DFT results

Pt4PbGe6P6 (space group R-3) was studied in PBEsol, where its volume of the unit cell (hexagonal axes, 102 atoms) equals 1769 Å³ and its volume per atom equals 17.34 Å³.
Within rVV10, HfZr2S2Te3Se (space group P1) is found to have a volume of the unit cell of 503.0 Å³ and a number of atoms in the cell of 18.
Within PET-OMAD-S (machine-learned potential), α-tungsten silicide is found to have a volume of the unit cell (6 atoms) of 80.26 Å³.
Within r2SCAN, Mg3Ga (space group I4/mmm) is found to have a volume of the unit cell of 321.4 Å³ and a number of formula units Z of 4.
Ba5Mg (space group P-62m) was studied in MACE-MPA-0 (machine-learned potential), where its volume of the unit cell equals 334.0 Å³ and its number of formula units Z equals 1.
Within PBEsol, ZnB4Ge (space group Pmmm) is found to have a volume of the unit cell of 56.92 Å³ and a number of atoms in the cell of 6.
Al5N2P2As (space group R3m) was studied in MACE-MPA-0 (machine-learned potential), where its volume of the unit cell (hexagonal axes, Z = 3) equals 504.5 Å³.
Within SevenNet-0 (machine-learned potential), ZnRhF6 (space group P-3) is found to have a volume of the unit cell of 320.8 Å³ and a number of formula units Z of 3.
Within SevenNet-l3i5 (machine-learned potential), Pt4Si3Ge5 (space group P-43m) is found to have a volume of the unit cell (12 atoms) of 208.0 Å³.
Within MACE-MPA-0 (machine-learned potential), strontium zinc oxysulfide (space group Cmcm) is found to have a volume of the unit cell of 289.4 Å³ and a number of formula units Z of 4.
Within PBEsol, Sn5GeSe12 (space group C2) is found to have a volume of the unit cell (36 atoms) of 1189 Å³.
Within r2SCAN, Mg2TiIr5B2 (space group P4/mbm) is found to have a volume of the unit cell of 263.6 Å³, a number of formula units Z of 2 and a volume per atom of 13.18 Å³.
Within PBE, InAlSb2 (space group P3m1) is found to have a volume of the unit cell of 132.8 Å³, a number of formula units Z of 1 and a volume per atom of 33.20 Å³.
Within LDA, AgAl3As2Te2 (space group P-4m2) is found to have a volume of the unit cell (8 atoms) of 205.0 Å³ and a volume per atom of 25.62 Å³.
In6N2P3Sb (space group Pm) was studied in PET-OMat-S (machine-learned potential), where its volume of the unit cell (Z = 1) equals 285.8 Å³ and its volume per atom equals 23.82 Å³.
HfV4Ru5 (space group P4/mmm) was studied in r2SCAN, where its volume of the unit cell equals 141.3 Å³, its number of atoms in the cell equals 10 and its volume per atom equals 14.13 Å³.
Ba2Pd2Cu (space group Immm) was studied in r2SCAN, where its volume of the unit cell (10 atoms) equals 255.3 Å³.
Within GFN1-xTB (tight binding), GeSi3 (space group P2_1/m) is found to have a volume of the unit cell (8 atoms) of 180.2 Å³.
ZrTa2C2 (space group R-3m) was studied in r2SCAN, where its volume of the unit cell (hexagonal axes) equals 202.3 Å³, its number of atoms in the cell equals 15 and its volume per atom equals 13.49 Å³.
MgS (space group P42/mnm) was studied in HSE06, where its volume of the unit cell equals 189.0 Å³, its number of atoms in the cell equals 8 and its volume per atom equals 23.62 Å³.
Within r2SCAN, Co4Fe4PdPt3Ni4 (space group C2/m) is found to have a volume of the unit cell of 396.9 Å³ and a number of formula units Z of 2.
HoScRe3Os (space group R3m) was studied in r2SCAN, where its volume of the unit cell (hexagonal axes) equals 317.2 Å³ and its number of formula units Z equals 3.
Within MACE-MPA-0 (machine-learned potential), Ba3SrIn2Ta2O12 (space group I4mm) is found to have a volume of the unit cell of 590.1 Å³ and a number of formula units Z of 2.
Within LDA, 1T-palladium diselenide is found to have a volume of the unit cell of 56.07 Å³, a number of atoms in the cell of 3 and a volume per atom of 18.69 Å³.